First-principles data

[r2SCAN] LaSF (P4/nmm), at 300 K: lattice thermal conductivity (a) = 4.8 W/(m K), lattice thermal conductivity (b) = 4.8 W/(m K), lattice thermal conductivity (c) = 4.5 W/(m K)
[r2SCAN] magnesium nitride (Mg3N2) (R-3c), evaluated at temperature T = 600 K: lattice thermal conductivity = 7.8 W/(m K), isotopically pure lattice thermal conductivity = 7.9 W/(m K), lattice thermal conductivity in 100 nm grains = 6.2 W/(m K), lattice thermal diffusivity = 2.4 mm²/s, isochoric heat capacity = 3.20 MJ/(m³ K), heat capacity weighted anharmonic linewidth percent of frequency = 2.4
[r2SCAN] Dy2SrO4 (Pnma), evaluated at temperature T = 300 K: lattice thermal conductivity (a) = 3.0 W/(m K), lattice thermal conductivity (b) = 7.5 W/(m K), lattice thermal conductivity (c) = 3.0 W/(m K)
[r2SCAN] SnIn4MnS8 (R3m), evaluated at temperature T = 600 K (remark: metallic, and in good metals electrons carry most of the heat; the lattice part leaves out scattering by electrons, so may be too high): lattice thermal conductivity = 1.2 W/(m K), isotopically pure lattice thermal conductivity = 1.2 W/(m K), lattice thermal conductivity in 100 nm grains = 0.91 W/(m K), lattice thermal diffusivity = 0.66 mm²/s, isochoric heat capacity = 1.76 MJ/(m³ K), heat capacity weighted anharmonic linewidth percent of frequency = 7.3